Calculated properties

| Crystal | Symmetry | Method | Maximum distance from S to its first-shell neighbors [Å] |
|---|---|---|---|
| triclinic Bi2SO5 | P1 | HSE06 | 1.540 |